Computed values

At the r2SCAN+rVV10 level, ordered In0.875Al0.125As in F-43m, No. 216 shows a maximum directional lattice thermal conductivity at 300 K from the Boltzmann transport equation with r2SCAN of 15.68 W m⁻¹ K⁻¹.
According to DFT-r2SCAN, Cu2CdSiTe4 in I-4, No. 82 (temperature: 300) has a maximum directional lattice thermal conductivity at 300 K from the Boltzmann transport equation with r2SCAN of 3.61 W m⁻¹ K⁻¹, an average lattice thermal conductivity κL at 300 K without isotope scattering (Boltzmann transport equation, r2SCAN) of 3.55 W m⁻¹ K⁻¹, a four-phonon scattering fraction for heat-carrying modes at 300 K from the Boltzmann transport equation with r2SCAN of 13.7 %, a Λ at κ_cum/κL = 0.5 (r2SCAN phonon BTE, 300 K) of 78.7 nm, a lattice contribution to the thermal conductivity along a at 300 K (Boltzmann transport, r2SCAN functional) of 3.61 W m⁻¹ K⁻¹ and a b-axis lattice thermal conductivity at 300 K from the Boltzmann transport equation with r2SCAN of 3.61 W m⁻¹ K⁻¹.
At the DFT-r2SCAN level, InSiAsO6 in P312, No. 149 (temperature: 300) shows a maximum directional lattice thermal conductivity at 300 K from the Boltzmann transport equation with r2SCAN of 22.84 W m⁻¹ K⁻¹, an average lattice thermal conductivity κL at 300 K without isotope scattering (Boltzmann transport equation, r2SCAN) of 21.19 W m⁻¹ K⁻¹, a four-phonon scattering fraction for heat-carrying modes at 300 K from the Boltzmann transport equation with r2SCAN of 2.9 %, a Λ at κ_cum/κL = 0.5 (r2SCAN phonon BTE, 300 K) of 72.1 nm, a lattice contribution to the thermal conductivity along a at 300 K (Boltzmann transport, r2SCAN functional) of 22.84 W m⁻¹ K⁻¹ and a b-axis lattice thermal conductivity at 300 K from the Boltzmann transport equation with r2SCAN of 22.84 W m⁻¹ K⁻¹.
According to DFT-r2SCAN, 6H-aluminum arsenide has a maximum directional lattice thermal conductivity at 300 K from the Boltzmann transport equation with r2SCAN of 80.95 W m⁻¹ K⁻¹.
According to DFT-r2SCAN, Mg2SnGeN4 in Pmn21, No. 31 has a maximum directional lattice thermal conductivity at 300 K from the Boltzmann transport equation with r2SCAN of 58.99 W m⁻¹ K⁻¹.
According to DFT-r2SCAN, Mg2GaAsN4 in Pmn21, No. 31 has a maximum directional lattice thermal conductivity at 300 K from the Boltzmann transport equation with r2SCAN of 66.88 W m⁻¹ K⁻¹.
According to DFT-r2SCAN, scheelite-type SrMoO4 in I41/a has a maximum directional lattice thermal conductivity at 300 K from the Boltzmann transport equation with r2SCAN of 3.88 W m⁻¹ K⁻¹ and a r2SCAN lattice thermal conductivity for 50 nm grains normalized to the bulk value at 300 K of 70.5 %.